Simulation summary

At the r²SCAN level, Ba₂Zn₃As₂O₂ in #139 (remark: without LO-TO splitting) shows a highest zone-center phonon of 405 cm-1.

At the r2SCAN+U level, CaCr₄(PO₄)₄ in #1 shows an electrons per atom (filled shells, Cr 3d) of 4.2, a band centre from the valence band top (filled shells, Cr 3d) of -2.71 eV, an electrons per atom (filled shells, P 3p) of 1.0, a band centre from the valence band top (filled shells, P 3p) of -7.47 eV, an electrons per atom (filled shells, O 2p) of 5.0 and a band centre from the valence band top (filled shells, O 2p) of -5.25 eV.

According to r²SCAN, ScGaO₃ in #185 has a bulk over shear modulus of 2.15, a longitudinal sound speed of 8.03 km/s, a transverse sound speed of 4.30 km/s, a mean sound speed of 4.81 km/s, a Debye temperature of 646 K and a minimum lattice thermal conductivity of 1.9 W/(m K).

At the BEEF-vdW level, HfMoSe2Te2 in P-6m2 shows a formation energy of -0.5 eV/atom.

According to r²SCAN, YAl₂ in #194 has a mean interband ε2 from 800 to 2500 nm of 39.

According to r²SCAN, CaCuAuP in P4/nmm has a permittivity at 633 nm (ε1) of 0.18 and a permittivity at 633 nm (ε2) of 8.9.

According to HSE06 + SOC, n-type conduction in MgInGaF₆ in #149 has a Seebeck coefficient at 300 K (doping 1e+18 per cm³) of -571 μV/K, a Seebeck coefficient at 300 K (doping 1e+19 per cm³) of -375 μV/K, a Seebeck coefficient at 300 K (doping 1e+20 per cm³) of -192 μV/K and a Seebeck coefficient at 300 K (doping 1e+21 per cm³) of -60 μV/K.

At the r²SCAN level, Nb₈V₂Tc₄O₇ in #123 shows a shear modulus of 122 GPa and a Young's modulus of 313 GPa.

At the r2SCAN+U level, Sr4FePtO8 in Cmmm (at 300 K) shows a frequency below which heat is carried in 100 nm grains (50%) of 68 cm-1 and a frequency below which heat is carried in 100 nm grains (90%) of 235 cm-1.

At the HSE level, Cs₃PuS₃ in #2 shows a theoretical least direct gap of 2.58 eV.

At the HSE level, Tb₂PbTe in #141 (remark: 4f levels left out) shows a theoretical band gap of 0.0 eV.

At the r2SCAN+rVV10 with HSE06 band edges level, a Li substitutional on Cd (LiCd) in Cd₂TeSe in #115 shows a transition level above valence band (0/-1) of 0.06 eV and a transition level below conduction band (0/-1) of 1.29 eV.

According to r2SCAN+rVV10, K₂UTiSe₄ in #10 has an electrons per atom (filled shells, K 3p) of 6.0, a band centre from the valence band top (filled shells, K 3p) of -14.86 eV, an electrons per atom (filled shells, U 6d) of 2.3, an electrons per atom (filled shells, U 5f) of 3.0, a band centre from the valence band top (filled shells, U 5f) of -0.77 eV and an electrons per atom (filled shells, Ti 3d) of 2.7.

At the TASK level, Ag3Au3H4F2 in Cm shows a theoretical band gap of 1.1 eV.

According to r2SCAN+rVV10, Ca4BiSbN in I4mm has a field gradient Vzz (Bi) of -6.44 ×10²¹ V/m², a field gradient's asymmetry (Bi) of 0.00, a quadrupole coupling size (Bi) of 65.7 MHz, a highest NQR line (Bi) of 11.0 MHz, a field gradient Vzz (N) of 1.31 ×10²¹ V/m² and a field gradient's asymmetry (N) of 0.00.

According to HSE, KCaI₃ in #63 has a theoretical band gap of 4.6 eV.